First-principles data

Compound	Symmetry	System	Functional	Remark	Result
Sc4Pt2Cu3	P-3m1	-	r²SCAN	-	hull distance 82 meV/atom; crystal binding energy relative to isolated atoms 5.03 eV atom⁻¹; total density of states (TDOS) at E$_{F}$ 0.62 per eV per atom; Sommerfeld constant without mass enhancement 13.14 mJ/(mol K²); crystallographic density D$_{x}$ 8.21 g/cc; formation energy with SOC -0.673 eV atom⁻¹
PtPdSi	F$\bar{4}$3m	-	PBEsol+DMFT	-	γ 3.210 mJ/(mol K²)
HfCoGa	P$\bar{6}$2m	-	r²SCAN	-	phonon contribution to the entropy (T = 50 K) 8.4 J/(mol K); phonon contribution to the entropy (T = 100 K) 31.8 J/(mol K); phonon contribution to the entropy (T = 200 K) 72.0 J/(mol K); phonon contribution to the entropy (T = 298 K) 99.6 J/(mol K); phonon contribution to the entropy (T = 600 K) 150.3 J/(mol K); phonon contribution to the entropy (T = 1000 K) 188.1 J/(mol K)
NiIrF6	P-31c	-	r2SCAN+U	-	constant-volume heat capacity (Cv, 50 K) 28.0 J/(mol K); constant-volume heat capacity (Cv, 100 K) 74.4 J/(mol K); constant-volume heat capacity (Cv, 200 K) 135.2 J/(mol K); constant-volume heat capacity (Cv, 298 K) 163.2 J/(mol K); constant-volume heat capacity (Cv, 600 K) 188.8 J/(mol K); constant-volume heat capacity (Cv, 1000 K) 195.2 J/(mol K)
amorphous Zr85La15 oxynitride with 30% N	-	-	r2SCAN+rVV10	a learned potential made the glass	vibrational entropy (300 K) 2.42 k_B per atom; ZPE 65.3 meV/atom
La3Sc2Sn3	P63/mcm	-	r²SCAN	-	hull distance 73 meV/atom; crystal binding energy relative to isolated atoms 4.46 eV atom⁻¹; total density of states (TDOS) at E$_{F}$ 0.57 per eV per atom; Sommerfeld constant without mass enhancement 10.72 mJ/(mol K²); crystallographic density D$_{x}$ 5.99 g/cc; formation energy with SOC -0.761 eV atom⁻¹
WTi$_{2}$IrO$_{8}$	Cmm2	uniaxial strain ε = -0.75% along [001]	PBEsol+DMFT	-	γ 6.90 mJ/(mol K²)
La$_{4}$RuCu$_{3}$	P4/mmm	-	r²SCAN	-	hull distance 113 meV/atom; crystal binding energy relative to isolated atoms 4.34 eV atom⁻¹; total density of states (TDOS) at E$_{F}$ 0.76 per eV per atom; Sommerfeld constant without mass enhancement 14.32 mJ/(mol K²); crystallographic density D$_{x}$ 7.38 g/cc
CaNiF6	R-3	-	r2SCAN+U	-	phonon contribution to the entropy (T = 50 K) 21.6 J/(mol K); phonon contribution to the entropy (T = 100 K) 57.6 J/(mol K); phonon contribution to the entropy (T = 200 K) 128.0 J/(mol K); phonon contribution to the entropy (T = 298 K) 186.4 J/(mol K); phonon contribution to the entropy (T = 600 K) 308.8 J/(mol K); phonon contribution to the entropy (T = 1000 K) 406.4 J/(mol K)
Ni$_{2}$Si	Fm$\bar{3}$m	cell parameters taken from Pd$_{2}$Si	PBEsol+DMFT	-	γ 9.435 mJ/(mol K²)
TiTa$_{2}$Mo	F$\bar{4}$3m	-	PBEsol+DMFT	-	γ 14.736 mJ/(mol K²)
MoAl$_{5}$	R$\bar{3}$c	-	PBEsol+DMFT	-	γ 3.966 mJ/(mol K²)